Calculated properties

r2SCAN+SOC predicts that hole-type charge carriers in F6 Ga1 Y1 (Fm-3m, no. 225) has a maximum PF/τ at 300 K of 33 ×10¹⁰ W/(m K² s), a maximum PF/τ at 600 K of 45 ×10¹⁰ W/(m K² s) and a maximum PF/τ at 900 K of 48 ×10¹⁰ W/(m K² s).
r2SCAN+SOC gives electrons in the conduction band of O25 Ta9 V1 (I-4, no. 82) a maximum PF/τ at 300 K of 4.9 ×10¹⁰ W/(m K² s), a maximum PF/τ at 600 K of 6.4 ×10¹⁰ W/(m K² s) and a maximum PF/τ at 900 K of 7.6 ×10¹⁰ W/(m K² s).